According to r²SCAN, Cu₂CdSiSe₃S (Cm) (remark: signs depend on the cell's orientation) has an e11 component of the piezoelectric stress tensor of 0.01 C m⁻², an e12 component of the piezoelectric stress tensor of 0.03 C m⁻², an e13 component of the piezoelectric stress tensor of 0.02 C m⁻², an e15 component of the piezoelectric stress tensor of -0.20 C m⁻², an e24 component of the piezoelectric stress tensor of 0.23 C m⁻² and an e26 component of the piezoelectric stress tensor of 0.02 C m⁻². According to r²SCAN+rVV10 and r²SCAN, BOS (P1) (remark: signs depend on the cell's orientation) has an e31 component of the piezoelectric stress tensor of 0.17 C m⁻², an e32 component of the piezoelectric stress tensor of 0.12 C m⁻², an e33 component of the piezoelectric stress tensor of -0.01 C m⁻², an e34 component of the piezoelectric stress tensor of -0.11 C m⁻², an e35 component of the piezoelectric stress tensor of -0.01 C m⁻² and an e36 component of the piezoelectric stress tensor of -0.01 C m⁻². According to r²SCAN+U and HSE06, NiRhTaO₆ (P4₂nm) (remark: signs depend on the cell's orientation) has an e15 component of the piezoelectric stress tensor of 0.07 C m⁻², an e31 component of the piezoelectric stress tensor of 1.27 C m⁻² and an e33 component of the piezoelectric stress tensor of -0.60 C m⁻². According to r²SCAN, Sc₂P₃N₇ (P4̄2₁m) (remark: signs depend on the cell's orientation) has an e14 component of the piezoelectric stress tensor of 0.46 C m⁻² and an e36 component of the piezoelectric stress tensor of 0.40 C m⁻².